crystal & space group & theory & result \\
\hline
Ba2Al3Si & Pmm2 & DFT-r2SCAN & electron occupation of the 5p subshell per barium atom 6.0; band center ε_5p − E$_F$ of occupied Ba states -13.72 eV; electron occupation of the 3p subshell per aluminum atom 2.6; band center ε_3p − E$_F$ of occupied Al states -2.05 eV; electron occupation of the 3p subshell per silicon atom 3.4; band center ε_3p − E$_F$ of occupied Si states -2.35 eV \\
monoclinic ThK$_2$Ge$_2$O$_6$ & C2/m, monoclinic & DFT-r2SCAN & electron occupation of the 3p subshell per potassium atom 6.0; normalized first moment of the occupied K 3p projected density of states about the VBM -12.63 eV; electron occupation of the 6d subshell per thorium atom 1.4; normalized first moment of the occupied Th 6d projected density of states about the VBM -3.22 eV; electron occupation of the 5f subshell per thorium atom 0.7; normalized first moment of the occupied Th 5f projected density of states about the VBM -2.30 eV \\
cubic SnNi$_2$Y & Fm$\bar{3}$m, cubic & DFT-r2SCAN & electron occupation of the 5p subshell per tin atom 3.1; band center ε_5p − E$_F$ of occupied Sn states -3.40 eV \\
rhombohedral Cu$_9$ZrHf$_2$ & R$\bar{3}$m, rhombohedral & DFT-r2SCAN & electron occupation of the 5d subshell per hafnium atom 3.2; band center ε_5d − E$_F$ of occupied Hf states -2.45 eV; electron occupation of the 4d subshell per zirconium atom 3.2; band center ε_4d − E$_F$ of occupied Zr states -2.10 eV; electron occupation of the 3d subshell per copper atom 9.7; band center ε_3d − E$_F$ of occupied Cu states -3.37 eV \\
tetragonal Zn$_2$Pd$_2$Ca & I4/mmm, tetragonal & DFT-r2SCAN & electron occupation of the 4d subshell per palladium atom 9.6; band center ε_4d − E$_F$ of occupied Pd states -3.14 eV; electron occupation of the 3d subshell per zinc atom 10; band center ε_3d − E$_F$ of occupied Zn states -7.46 eV \\
K2Pb2O3 & I213 & DFT-r2SCAN & electron occupation of the 2p subshell per oxygen atom 5.1; normalized first moment of the occupied O 2p projected density of states about the VBM -2.31 eV \\
YCoPdGe2 & I-4m2 & DFT-r2SCAN & electron occupation of the 4s subshell per germanium atom 1.4; band center ε_4s − E$_F$ of occupied Ge states -9.42 eV; electron occupation of the 4p subshell per germanium atom 3.1; band center ε_4p − E$_F$ of occupied Ge states -3.59 eV \\
monoclinic IrSr$_3$O$_6$ & P2$_1$/c, monoclinic & DFT-r2SCAN & electron occupation of the 5d subshell per iridium atom 6.0; normalized first moment of the occupied Ir 5d projected density of states about the VBM -4.93 eV; electron occupation of the 2p subshell per oxygen atom 5.1; normalized first moment of the occupied O 2p projected density of states about the VBM -2.42 eV \\
Zr4AuGaN2 & P-6m2 & DFT-r2SCAN & electron occupation of the 4p subshell per gallium atom 2.2; band center ε_4p − E$_F$ of occupied Ga states -2.25 eV; electron occupation of the 2p subshell per nitrogen atom 4.1; band center ε_2p − E$_F$ of occupied N states -5.21 eV \\
monoclinic In$_5$Ag$_{13}$ & Pm, monoclinic & DFT-r2SCAN & electron occupation of the 4d subshell per silver atom 9.8; band center ε_4d − E$_F$ of occupied Ag states -5.05 eV; electron occupation of the 5s subshell per indium atom 1.3; band center ε_5s − E$_F$ of occupied In states -6.04 eV; electron occupation of the 5p subshell per indium atom 2.6; band center ε_5p − E$_F$ of occupied In states -3.46 eV \\
monoclinic RhAl$_2$Br$_8$ & C2/m, monoclinic & r²SCAN+rVV10 & electron occupation of the 3p subshell per aluminum atom 1.6; electron occupation of the 4d subshell per rhodium atom 8.0; normalized first moment of the occupied Rh 4d projected density of states about the VBM -1.66 eV; electron occupation of the 4p subshell per bromine atom 5.3; normalized first moment of the occupied Br 4p projected density of states about the VBM -2.92 eV \\
Ta2Nb2In & C2/m & DFT-r2SCAN & electron occupation of the 5p subshell per indium atom 2.3; band center ε_5p − E$_F$ of occupied In states -3.03 eV \\